crystal; space group; theory; result
Zn₂TaP₃; Cmc2₁; r2SCAN; "volume of the unit cell 504.7 Å³; number of formula units Z 4"
Ga₂In₂NSb₃; R-3m; HSE12s; "volume of the unit cell (hexagonal axes) 516.5 Å³; number of formula units Z 3"
Zr₂PbBaO₆; Fm-3m; MACE-MPA-0+D3(BJ) (machine-learned potential); "volume of the unit cell 596.3 Å³; number of formula units Z 4"
V₅O₁₂P₂; P1; r2SCAN; volume of the unit cell (Z = 1) 195.1 Å³
CsKAgInCl6; P4/nmm; PBEsol; "volume of the unit cell 549.0 Å³; number of formula units Z 2"
BaAgAu2Sn; I-4m2; r2SCAN; "volume of the unit cell 252.8 Å³; number of atoms in the cell 10; volume per atom 25.28 Å³"
γ-Ni₃Mo; -; HISS; "volume of the unit cell 90.05 Å³; number of atoms in the cell 8"
Pd₂MnSc; P4/mmm; r2SCAN; "volume of the unit cell 64.44 Å³; number of formula units Z 1"
Y₃TiN₄; Pm; PET-OMAD-S (machine-learned potential); "volume of the unit cell 122.8 Å³; number of formula units Z 1"
In₂ScLuN₄; Cmmm; MACE-MPA-0 (machine-learned potential); "volume of the unit cell 201.9 Å³; number of formula units Z 2"
Nb₂LuLaO₈; Cm; LDA; "volume of the unit cell 312.7 Å³; number of atoms in the cell 24"
HoWC2; Pnma; r2SCAN; "volume of the unit cell (16 atoms) 205.3 Å³; volume per atom 12.83 Å³"